At the HSE06+SOC level, MgS/Zn₀.₆₂₅Cd₀.₃₇₅S₀.₆₂₅Se₀.₃₇₅, (001) orientation, at the in-plane lattice constant of GaAs shows a band offset CBM(Zn₀.₆₂₅Cd₀.₃₇₅S₀.₆₂₅Se₀.₃₇₅) − CBM(MgS) of -0.952 eV, a band offset VBM(MgS) − VBM(Zn₀.₆₂₅Cd₀.₃₇₅S₀.₆₂₅Se₀.₃₇₅) of -1.269 eV, a calculated band gap E_g of MgS of 4.534 eV and a calculated band gap E_g of Zn₀.₆₂₅Cd₀.₃₇₅S₀.₆₂₅Se₀.₃₇₅ of 2.313 eV.
Experiment gives the interface of GaAs with Ga0.5Al0.5As a valence band offset of 210 meV (in size, deduced from two-dimensional hole gas at modulation-doped heterojunction). At the HSE06+SOC level, Al0.5Ga0.5As/GaAs on GaAs(001) shows a band offset CBM(GaAs) − CBM(Al₀.₅Ga₀.₅As) of -0.361 eV, a band offset VBM(Al₀.₅Ga₀.₅As) − VBM(GaAs) of -0.291 eV, a calculated band gap E_g of Al₀.₅Ga₀.₅As of 1.956 eV and a calculated band gap E_g of GaAs of 1.304 eV.
According to HSE06+SOC, AlSb₀.₈₇₅As₀.₁₂₅/Ga₀.₅₆₂₅Al₀.₄₃₇₅Sb, (001) orientation, at the in-plane lattice constant of GaSb has a band offset CBM(Al₀.₄₃₇₅Ga₀.₅₆₂₅Sb) − CBM(AlAs₀.₁₂₅Sb₀.₈₇₅) of -0.071 eV, a band offset VBM(AlAs₀.₁₂₅Sb₀.₈₇₅) − VBM(Al₀.₄₃₇₅Ga₀.₅₆₂₅Sb) of -0.317 eV, a calculated band gap E_g of AlSb0.875As0.125 of 1.508 eV and a calculated band gap E_g of Ga0.5625Al0.4375Sb of 1.120 eV.
According to a dielectric-dependent hybrid+SOC, KNb₀.₇₅Ta₀.₂₅O₃/SrTiO₃, (001) orientation, at the in-plane lattice constant of SrTiO₃ (remark: this method failed a lab check: barrier for electrons) has a band offset CBM(SrTiO₃) − CBM(KTa₀.₂₅Nb₀.₇₅O₃) of 0.634 eV.
According to HSE06+SOC, Ge/Ge₀.₇₈₁₂₅Si₀.₂₁₈₇₅, (001) orientation, at the in-plane lattice constant of Si₀.₅Ge₀.₅ has a band offset CBM(Si₀.₂₁₈₇₅Ge₀.₇₈₁₂₅) − CBM(Ge) of -0.0779 eV, a band offset VBM(Ge) − VBM(Si₀.₂₁₈₇₅Ge₀.₇₈₁₂₅) of 0.228 eV, a calculated band gap E_g of Ge of 0.681 eV and a calculated band gap E_g of Ge0.78125Si0.21875 of 0.832 eV.
According to HSE06+SOC, MgSe₀.₀₆₂₅S₀.₉₃₇₅/Hg₀.₄₃₇₅Zn₀.₅₆₂₅S₀.₄₃₇₅Se₀.₄₃₇₅Te₀.₁₂₅, (110) orientation, at the in-plane lattice constant of InP has a band offset CBM(Hg₀.₄₃₇₅Zn₀.₅₆₂₅S₀.₄₃₇₅Se₀.₄₃₇₅Te₀.₁₂₅) − CBM(MgS₀.₉₃₇₅Se₀.₀₆₂₅) of -1.47 eV, a band offset VBM(MgS₀.₉₃₇₅Se₀.₀₆₂₅) − VBM(Hg₀.₄₃₇₅Zn₀.₅₆₂₅S₀.₄₃₇₅Se₀.₄₃₇₅Te₀.₁₂₅) of -1.36 eV, a calculated band gap E_g of MgSe0.0625S0.9375 of 3.78 eV and a calculated band gap E_g of Hg₀.₄₃₇₅Zn₀.₅₆₂₅S₀.₄₃₇₅Se₀.₄₃₇₅Te₀.₁₂₅ of 0.949 eV.
At the a dielectric-dependent hybrid+SOC level, Sr0.5Pb0.5HfO3/SrHfO3 on SrHfO3(001) (remark: this method failed a lab check: barrier for electrons) shows a band offset CBM(SrHfO₃) − CBM(Sr₀.₅Pb₀.₅HfO₃) of 0.960 eV.
At the a dielectric-dependent hybrid+SOC level, Ca₀.₅Ba₀.₅TiO₃/CaTi₀.₅Hf₀.₅O₃, (001) orientation, at the in-plane lattice constant of LaGaO₃ (remark: this method failed a lab check: barrier for electrons) shows a band offset CBM(CaHf₀.₅Ti₀.₅O₃) − CBM(Ba₀.₅Ca₀.₅TiO₃) of 1.08 eV.